First-principles data

Within r2SCAN, hexagonal Ti3C2P (P63/mmc) is found to have a plasma frequency of 4.09 eV, a rms Fermi velocity of 4.45 ×10⁵ m/s, a resistivity times mean free path of 13.5 ×10⁻¹⁶ Ω m², a lowest plasma frequency of 3.29 eV, a highest plasma frequency of 4.44 eV and a resistivity times mean free path along best axis of 11.3 ×10⁻¹⁶ Ω m².

Within r2SCAN, orthorhombic La6RuAg5 (Cmmm) is found to have a plasma frequency of 3.57 eV, a rms Fermi velocity of 3.76 ×10⁵ m/s, a resistivity times mean free path of 15.5 ×10⁻¹⁶ Ω m², a lowest plasma frequency of 3.30 eV, a highest plasma frequency of 3.87 eV and a resistivity times mean free path along best axis of 13.3 ×10⁻¹⁶ Ω m².

Within r2SCAN, tetragonal MnPdPtIn (I-4m2) is found to have a plasma frequency of 4.55 eV, a rms Fermi velocity of 5.89 ×10⁵ m/s, a resistivity times mean free path of 15.3 ×10⁻¹⁶ Ω m², a lowest plasma frequency of 3.43 eV, a highest plasma frequency of 5.01 eV and a resistivity times mean free path along best axis of 13.3 ×10⁻¹⁶ Ω m².

tetragonal BaAg2BiSb (P4/nmm) was studied in r2SCAN+rVV10, where its plasma frequency equals 4.18 eV, its rms Fermi velocity equals 8.43 ×10⁵ m/s, its resistivity times mean free path equals 25.4 ×10⁻¹⁶ Ω m², its lowest plasma frequency equals 1.34 eV, its highest plasma frequency equals 5.03 eV and its resistivity times mean free path along best axis equals 17.8 ×10⁻¹⁶ Ω m².

hexagonal Sc4CuAuC2 (P-6m2) was studied in r2SCAN, where its plasma frequency equals 2.90 eV, its rms Fermi velocity equals 3.11 ×10⁵ m/s, its resistivity times mean free path equals 19.3 ×10⁻¹⁶ Ω m², its lowest plasma frequency equals 2.20 eV, its highest plasma frequency equals 3.19 eV and its resistivity times mean free path along best axis equals 16.0 ×10⁻¹⁶ Ω m².

Within r2SCAN, MnNi5S (P4/mmm) is found to have a plasma frequency of 2.28 eV, a rms Fermi velocity of 2.45 ×10⁵ m/s, a resistivity times mean free path of 26.1 ×10⁻¹⁶ Ω m², a lowest plasma frequency of 2.17 eV, a highest plasma frequency of 2.33 eV and a resistivity times mean free path along best axis of 23.3 ×10⁻¹⁶ Ω m².

Within r2SCAN, NbPd3Pt4 (I4/mmm) is found to have a plasma frequency of 3.98 eV, a rms Fermi velocity of 3.78 ×10⁵ m/s, a resistivity times mean free path of 13.3 ×10⁻¹⁶ Ω m², a lowest plasma frequency of 3.00 eV, a highest plasma frequency of 4.39 eV and a resistivity times mean free path along best axis of 11.3 ×10⁻¹⁶ Ω m².

orthorhombic Sc6PdGa2 (Immm) was studied in r2SCAN, where its plasma frequency equals 1.74 eV, its rms Fermi velocity equals 2.04 ×10⁵ m/s, its resistivity times mean free path equals 38.0 ×10⁻¹⁶ Ω m², its lowest plasma frequency equals 1.07 eV, its highest plasma frequency equals 2.44 eV and its resistivity times mean free path along best axis equals 24.0 ×10⁻¹⁶ Ω m².